Computed values

Q: What does AM05 give for tetragonal Co5 Cu1 Pt1 (I4mm)?
A: The magnetization M is 1.20 Bohr magnetons per atom.

Q: What does DFT (r2SCAN) give for tetragonal Ag3 La4 (I4/mmm)?
A: The abs. cross section per particle volume (small sphere in water, 400–700 nm) is 22 μm²/μm³ and the abs. cross section per particle volume (small sphere in water, 700–1350 nm) is 5.2 μm²/μm³.

Q: What does r²SCAN+rVV10 with HSE06 band edges give for a TlBiS2(0001) [R-3m]/GaAs(111)A [F-43m] heterostructure, lattice match 2?
A: The hole barrier from TlBiS2 into GaAs is -0.0286 eV and the electron barrier from GaAs into TlBiS2 is -0.938 eV.

Task: estimate the DFT (r2SCAN) result for orthorhombic Bi1 Ca2 Na3 O6 (Fddd).
Answer: enthalpy of formation -2.12 eV atom⁻¹

Task: estimate the r²SCAN+rVV10 result for NaScCl4 (C2/c).
Answer: electron effective mass along a direction 6° from [001] 2.2 m_0, electron effective mass along the b axis 6.3 m_0 and effective mass of conduction electrons along a direction inclined 6° to the reciprocal lattice vector a* 7.5 m_0

Q: What does r²SCAN+rVV10 give for tetragonal Br2 Cs2 I2 Mg1 (I4/mmm)?
A: The calculated energy band gap is 3.62 eV.

Task: estimate the r²SCAN+rVV10 result for NiMoO3 (R-3).
Answer: magnetization M 0.20 Bohr magnetons per atom

Q: What does BEEF-vdW give for monoclinic Ge2 Ni1 Pd1 (P21/m) (at p = 3 GPa)?
A: The calculated energy band gap is 0.00 eV.

Task: estimate the DFT (r2SCAN) result for Y2PaMoO8 (Cmmm).
Answer: hull distance 147 meV/atom, cohesive energy per atom 6.91 eV atom⁻¹, volumetric mass density 6.23 g/cm3 and ΔEf with SOC -3.340 eV atom⁻¹

Task: estimate the r²SCAN+rVV10 result for orthorhombic Cs1 Er1 S4 Si1 (P212121) (absolute temperature 600 K).
Answer: wavenumber below which vibrational modes carry 50% of the heat current 40 cm^-1 and wavenumber below which vibrational modes carry 90% of the heat current 149 cm^-1

Task: estimate the hybrid DFT (HSE06) result for H_{i} in pyrite-type MgSe2.
Answer: (+1/-1) CTL above the VBM 1.12 eV and (+1/-1) CTL below the CBM 1.52 eV

Task: estimate the PET-OMAD-S (machine-learned potential) result for the orthorhombic Au3 La3 Y2 (0 0 1) surface (Immm) (film thickness 10.9 Å).
Answer: surface energy γ 1.17 J m⁻²